BaZn9Al2 (I41/amd); DFT (r2SCAN); imaginary part of the interband dielectric function at 0.5 eV: 111; imaginary part of the interband dielectric function at 0.75 eV: 71; imaginary part of the interband dielectric function at 1 eV: 60; imaginary part of the interband dielectric function at 1.25 eV: 57; imaginary part of the interband dielectric function at 1.5 eV: 53; imaginary part of the interband dielectric function at 2 eV: 34
CuAl (Pm-3m); DFT (r2SCAN); imaginary part of the interband dielectric function at 3 eV: 10; imaginary part of the interband dielectric function at 5 eV: 5.0
SrTl3 (Pm-3m); DFT (r2SCAN); imaginary part of the interband dielectric function at 3 eV: 3.3; imaginary part of the interband dielectric function at 5 eV: 4.9
Sr2PdGa5 (Cmcm); DFT (r2SCAN); imaginary part of the interband dielectric function at 3 eV: 13; imaginary part of the interband dielectric function at 5 eV: 5.2
Sc4NbZn5 (P4/mmm); DFT (r2SCAN); imaginary part of the interband dielectric function at 0.5 eV: 30; imaginary part of the interband dielectric function at 0.75 eV: 16; imaginary part of the interband dielectric function at 1 eV: 15; imaginary part of the interband dielectric function at 1.25 eV: 21; imaginary part of the interband dielectric function at 1.5 eV: 22; imaginary part of the interband dielectric function at 2 eV: 18
Mo2Zn2Al7 (C2/m); DFT (r2SCAN); imaginary part of the interband dielectric function at 3 eV: 20; imaginary part of the interband dielectric function at 5 eV: 17
ZrMnC (P-62m); DFT (r2SCAN); imaginary part of the interband dielectric function at 3 eV: 11; imaginary part of the interband dielectric function at 5 eV: 10
In8GaSn6 (R-3); DFT (r2SCAN); imaginary part of the interband dielectric function at 0.5 eV: 164; imaginary part of the interband dielectric function at 0.75 eV: 132; imaginary part of the interband dielectric function at 1 eV: 98; imaginary part of the interband dielectric function at 1.25 eV: 82; imaginary part of the interband dielectric function at 1.5 eV: 61; imaginary part of the interband dielectric function at 2 eV: 28
Mn3ZnGa2 (P4/mmm); DFT (r2SCAN); imaginary part of the interband dielectric function at 3 eV: 16; imaginary part of the interband dielectric function at 5 eV: 8.5
Sn2BiAs (R-3m); r2SCAN+rVV10; imaginary part of the interband dielectric function at 3 eV: 5.7; imaginary part of the interband dielectric function at 5 eV: 2.4
Y3AgN (Imma); DFT (r2SCAN); imaginary part of the interband dielectric function at 3 eV: 9.6; imaginary part of the interband dielectric function at 5 eV: 5.5
Mg2Ag3Ga8 (C2/m); DFT (r2SCAN); imaginary part of the interband dielectric function at 0.5 eV: 131; imaginary part of the interband dielectric function at 0.75 eV: 83; imaginary part of the interband dielectric function at 1 eV: 67; imaginary part of the interband dielectric function at 1.25 eV: 55; imaginary part of the interband dielectric function at 1.5 eV: 39; imaginary part of the interband dielectric function at 2 eV: 29
Pt5AlGe (P4/mmm); DFT (r2SCAN); imaginary part of the interband dielectric function at 3 eV: 15; imaginary part of the interband dielectric function at 5 eV: 6.5